Computed values

When S on Cl's site in Ca2VO4Cl (space group Pbcm) is calculated with hybrid DFT (HSE06), the transition level above valence band (0/-1) is 2.79 eV and the transition level below conduction band (0/-1) is 2.14 eV.